1. trigermanium tetranitride (P31c): r2SCAN meta-GGA volume of the unit cell 347.1 Å³, number of formula units Z 4
2. LuFCl$_{2}$ (C2/c): BLYP+D3 unit-cell volume 319.2 Å³, number of formula units Z 4, volume per atom 19.95 Å³
3. YNi5Zn7 (Imm2): r2SCAN meta-GGA conventional cell volume (26 atoms) 349.2 Å³
4. Rb$_{2}$Au$_{2}$I$_{5}$Cl (Cm): DFT (PBEsol) volume of the conventional unit cell (20 atoms) 747.3 Å³
5. WCu$_{4}$Al$_{3}$ (P4/mmm): r2SCAN meta-GGA volume of the unit cell (Z = 1) 104.0 Å³, volume per atom 13.00 Å³
6. LaZnSbTe (P$\bar{3}$m1): r2SCAN+rVV10 unit-cell volume 256.5 Å³, number of formula units Z 2, volume per atom 32.06 Å³
7. VCoNi3 (Cm): DFT (PBE) unit cell volume 111.9 Å³, number of atoms in the cell 10
8. Ni$_{5}$OF$_{8}$ (Immm): r2SCAN+U volume of the conventional unit cell (28 atoms) 315.8 Å³